Ag2TeO4 [C2/m], at 600 K by r²SCAN => phonon frequency below which 50% of the heat is carried for a grain size of 100 nm 108 cm-1, phonon frequency below which 90% of the heat is carried for a grain size of 100 nm 342 cm-1
monoclinic W2(PO4)3 [P21/c] by HSE => theoretical band-gap energy 1.4 eV